{"formula": "MgZnSnO4", "sg": "Cm", "case": "neutral Sn vacancy (4-fold site), 28-atom cell", "xc": "r2SCAN50", "net spin moment of the cell [μB]": 4, "largest spin moment on one atom [μB]": 0.857}
{"formula": "monoclinic Mg6Se5S", "sg": "C2/m", "case": "p-type transport", "xc": "HSE06 with spin–orbit coupling", "highest power factor over relaxation time (with a coefficient of at least 100 microvolt per K, 300 K) [×10¹⁰ W/(m K² s)]": 12}
{"formula": "CaF2", "sg": "Fm-3m", "xc": "revPBE", "energy of formation [eV/atom]": -3.8, "observed": "formation enthalpy = -1219.6 kJ/mol"}
{"formula": "tetragonal SrAuCuGe2", "sg": "I-4m2", "case": "+0.75% equibiaxial strain in (001)", "xc": "PBEsol", "remark": "without LO-TO splitting", "top optical phonon [cm-1]": 216}